First-principles data

HfRuPtCu (Pmmm) by r2SCAN -> elastic constant (C11) 284 GPa, elastic constant (C12) 197 GPa, elastic constant (C13) 184 GPa, elastic constant (C22) 283 GPa, elastic constant (C23) 145 GPa, elastic constant (C33) 314 GPa
ordered AgTe0.5S0.5 (Cmc2_1) by PET-OMAD-S (machine-learned potential) -> shear modulus (Hill average) 13.47 GPa, Young's modulus (Hill average) 37.46 GPa, Poisson's ratio (Hill average) 0.390, longitudinal speed of sound in a polycrystal 3.368 km/s, transverse speed of sound in a polycrystal 1.429 km/s, elastic Debye temperature 167.6 K